Computed values

Ca2NbN3 [C2/c], (100) face, 9.2 Å slab by LDA => computed band gap 1.69 eV
Nb2MoO8 [Cmm2], biaxially strained by +1% in the (001) plane by SCAN => computed band gap 1.67 eV
Sr6Ni5O15 [R32] by HSE06 => computed band gap 2.32 eV
U2RhSi3 [P6/mmm] by r2SCAN => computed band gap 0.00 eV
Na5P3O10 [C2/c] by HSE06 => computed band gap 6.58 eV
ScAgCuIn [F-43m] by HSE06 => computed band gap 0.00 eV
Cu4Ni2SiGeO10 [Cm] by HSE06 => computed band gap 2.94 eV
C8H18N4O6 [P21/c], at 0.5 GPa by DD-PBE0 => computed band gap 7.37 eV
Sr2Pb [Pnma] by HSE06 => computed band gap 0.22 eV
In7GaAs4Bi4 [Pm] by PBEsol => computed band gap 0.00 eV
Hf4Ta4GeSi8As3SeS3 [P4mm] by r2SCAN => computed band gap 0.00 eV
Na3CrPu2Se6 [C2/m] by HSE06 => computed band gap 1.11 eV
CsNa2BiBr6 [R3], +1.2% biaxial strain in the (0001) plane by HSE06 => computed band gap 4.41 eV
Cs3PmV2O8 [P-3m1] by HSE06 (remark: 4f levels left out) => computed band gap 4.93 eV
Ag2BiAsS4 [Imma] by HSE06 => computed band gap 0.62 eV
Lu2CS [R-3m], lattice parameters set to Y2CS values by HSE06 => computed band gap 0.67 eV
Ce3NbO7 [Cmcm] by HSE06 => computed band gap 2.06 eV
Ba5(PO4)3F [P63/m] by HSE06 => computed band gap 6.92 eV
Ba5Ta2O9Cl2 [P63/mmc] by r2SCAN => computed band gap 4.15 eV
NaSc2UO6 [R3] by r²SCAN+U => computed band gap 2.48 eV
YV7O19 [P63mc] by an optimally tuned hybrid with spin-orbit coupling => computed band gap 5.27 eV
NaFeF3 [Pnma] by r²SCAN+U => computed band gap 3.02 eV
Ba3Mn2ZrO9 [P63/mmc] by HSE06 => computed band gap 3.89 eV
D022 VAl3 [I4/mmm] by HSE06 => computed band gap 0.00 eV